With DFT-r2SCAN, we obtain for As$_8$NiRu$_3$ (P2/m, #10) a Ni 3d projected DOS at the Fermi level (states/eV per Ni atom) of 0.67, a Ru 4d projected DOS at the Fermi level (states/eV per Ru atom) of 0.59, an As 4s projected DOS at the Fermi level (states/eV per As atom) of 0.044 and an As 4p projected DOS at the Fermi level (states/eV per As atom) of 0.20.

Calculations on a neutral V vacancy in A15 V3Ir (Pm-3n) (V-rich) with DFT-r2SCAN yield a formation energy without structural relaxation of 3.50 eV and a ΔM$_{tot}$ of 0.0 μ_B.

Calculations on the single-layer phosphorene/Sc (10-10) interface with r²SCAN+rVV10 (remark: the sheet didn't stay whole) yield a work of adhesion W$_{adh}$ for rigid separation of 5.56 J m-2, a height of the monolayer above the substrate surface of 1.38 Å, a contact work function of 3.68 eV and a ΔE$_{vac}$ on adding the sheet of 1.11 eV.

Calculations on a hydrogen interstitial in BaN$_8$Si$_6$ (Imm2, #44) (in the growth regime where the defect forms most readily) with r²SCAN with HSE06 band edges (remark: further charges may be stable) yield a midgap formation energy of 0.80 eV.

With r²SCAN + spin-orbit coupling, we obtain for InO$_3$Rh (Pnma, #62) (remark: The undoped crystal's own electrons and holes change the coefficient by 10 μV/K or more up to 10¹⁹ per cm³ at 900 K, and the second set's often at heavier doping and lower temperature too. Those values, of which some even have their sign reversed, hang on the gap, and on giving electrons and holes the same relaxation time. r2SCAN usually makes a gap too narrow. HSE06 gives these bands a gap of 2.17 eV) an undoped electrical conductivity over relaxation time along the a axis at 600 K of 0.00074 ×10¹⁸ per Ω m s, an undoped electrical conductivity over relaxation time along the a axis at 900 K of 0.029 ×10¹⁸ per Ω m s, an intrinsic b-axis conductivity normalised by the relaxation time τ at 600 K of 0.0016 ×10¹⁸ per Ω m s, an intrinsic b-axis conductivity normalised by the relaxation time τ at 900 K of 0.073 ×10¹⁸ per Ω m s, a σ$_c$/τ (undoped, 600 K) of 0.0010 ×10¹⁸ per Ω m s and a σ$_c$/τ (undoped, 900 K) of 0.043 ×10¹⁸ per Ω m s.

Calculations on holes in orthorhombic AgInSe$_2$ with r²SCAN + spin-orbit coupling (remark: The undoped crystal's own electrons and holes change the coefficient by 10 μV/K or more up to 10¹⁸ per cm³ at 600 K and up to 10¹⁹ at 900 K, and the second set's often at heavier doping and lower temperature too. Those values, of which some even have their sign reversed, hang on the gap, and on giving electrons and holes the same relaxation time. r2SCAN usually makes a gap too narrow. HSE06 gives these bands a gap of 0.99 eV) yield a Seebeck coefficient at 600 K and a carrier concentration of 1e+18 cm⁻³ of 453 μV/K, a Seebeck coefficient at 600 K and a carrier concentration of 1e+19 cm⁻³ of 406 μV/K, a Seebeck coefficient at 600 K and a carrier concentration of 1e+20 cm⁻³ of 227 μV/K and a Seebeck coefficient at 600 K and a carrier concentration of 1e+21 cm⁻³ of 96 μV/K.

Calculations on Ca$_2$H$_6$Ru (Fm-3m, #225) (at the lattice parameters of Sr$_2$RuH$_6$) with DFT-r2SCAN yield an electron band mass of 0.71 m_0.

Calculations on Mg$_2$P$_2$Zn (P3m1, #156) with DFT-r2SCAN yield an energy above hull (E$_{hull}$) of 15 meV/atom, a cohesion energy of 2.97 eV/atom and a calculated density of 3.19 g/cm³.